{"formula": "BiSbSe2Te", "sg": "P21/m", "case": "P = 3 GPa", "xc": "r²SCAN+D3(BJ)", "volume [Å³ per atom]": 28}
{"formula": "Hf3TiTa4Si4", "sg": "Amm2", "case": "-1% uniaxial strain along [010]", "xc": "PET-OMat-S (machine-learned potential)", "volume [Å³ per atom]": 18}
{"formula": "Ti4CoP", "sg": "I422", "xc": "DFT-PBEsol", "volume [Å³ per atom]": 14}
{"formula": "Rb3Y3ThTe8", "sg": "R-3m", "xc": "r²SCAN+rVV10", "volume [Å³ per atom]": 39}